Crystal	Space group	System	Method	Remark	Result
ordered Hg₀.₅Cd₀.₅Se	P4̄m2, No. 115	-	r2SCAN+rVV10	-	atomic volume 29 Å³/atom
ordered Mg₀.₅Zn₀.₅SiAs₂	I4̄, No. 82	-	DFT-r2SCAN	-	mean net atomic charge of Mg from Bader analysis 1.60 e; mean net atomic charge of Zn from Bader analysis 0.60 e; mean net atomic charge of Si from Bader analysis 1.34 e; mean net atomic charge of As from Bader analysis -1.22 e
Nb₅Si₃/Si (001) metal-semiconductor junction, with In segregation	-	-	DFT-r2SCAN	-	interface energy 1.54 J m⁻²
TlBiS₂	R3̄m, No. 166	T/K = 300	r2SCAN+rVV10	-	3rd-order/2nd-order force ratio in percent for thermal displacements with classical statistics 23; four-phonon percentage of the total scattering rate of heat-carrying phonons 19; percentage contribution of tunneling to thermal conductivity 19
ordered Sn₀.₇₅Ge₀.₂₅O₂	Immm, No. 71	-	DFT-r2SCAN	-	electron Fröhlich coupling constant 1.05; electron-polaron binding energy Eb 78 meV; effective mass of the electron polaron 0.27 m_0; Frohlich coupling strength for holes 2.70; hole polaron stabilization energy 206 meV; effective mass of the hole polaron 2.6 m_0
Ti₂PtC	R3̄m, No. 166	-	DFT-r2SCAN	-	bulk resistivity times mean free path along the axis where the product is largest 37.0 ×10⁻¹⁶ Ω m²
IrSi/ZnSe (001) metal-semiconductor junction	-	-	r2SCAN with HSE06 band edges	this method failed a lab check: a barrier's change between two contacts on one III–V crystal; this method failed a lab check: a barrier's change between two nitrides or other such compounds on Si or Ge	n-type barrier height 2.02 eV; p-type barrier height 0.27 eV
W₅Mo₇	C2/m, No. 12	-	DFT-r2SCAN	-	unscreened Drude plasma frequency ħω_p 7.49 eV; lowest of the three principal unscreened plasma energies 7.44 eV; lowest plasmon energy 10.80 eV; solar absorptivity of the opaque material 36 %; visible light transmittance of a 10 nm film 15 %; hyperbolic bandwidth 0.00 eV
Al₂O₃-SiO₂-CaO glass (molar ratio 34.2:38.9:26.8)	-	-	r2SCAN+rVV10	a learned potential made the glass	⟨Z*⟩ of Al 2.63 e; ⟨Z*⟩ of Ca 2.37 e; ⟨Z*⟩ of O -1.75 e; ⟨Z*⟩ of Si 3.08 e
Ac₂P₃N₇	C2/c, No. 15	-	DFT-r2SCAN	-	E_hull 0.0 meV/atom; atomisation energy per atom 5.46 eV atom⁻¹; ρ_calc 6.83 g/cc; formation energy with SOC -1.233 eV atom⁻¹
V₂Ir₃Ga	P4/mmm, No. 123	-	DFT-r2SCAN	-	Ga NQCC (absolute value) 12.0 MHz; highest zero-field quadrupole resonance frequency of the Ga nuclei 6.01 MHz
LaFe3(BO3)4	R32	-	DFT-HSE06	-	calculated minimum direct energy gap 3.71 eV